According to DFT-r2SCAN, ScNiSn [Pnma] has an elastic constant (C44) of 40.0 GPa, an elastic constant (C55) of 51.4 GPa and an elastic constant (C66) of 45.6 GPa.
At the DFT-PBEsol level, Ag2CdZrO4 [I-4] (remark: doubtful: the gap is so narrow that the bands may be crossed or inverted) shows a theoretical band gap of 0.11 eV.
According to r2SCAN + SOC, InSbSe3 [Cmc2_1] (remark: The undoped crystal's own electrons and holes change the coefficient by 10 μV/K or more up to 10¹⁸ per cm³ at 600 K and up to 10¹⁹ at 900 K, and the second set's often at heavier doping and lower temperature too. Those values, of which some even have their sign reversed, hang on the gap, and on giving electrons and holes the same relaxation time. r2SCAN usually makes a gap too narrow. HSE06 gives these bands a gap of 0.58 eV) has a undoped Seebeck coefficient (300 K) of -134 μV/K, a undoped Seebeck coefficient (600 K) of -53 μV/K and a undoped Seebeck coefficient (900 K) of -39 μV/K.
At the DFT-PBEsol level, Al7As2Sb5 [R3m] shows a transverse speed of sound in a polycrystal of 2.743 km/s and an elastic Debye temperature of 301.8 K.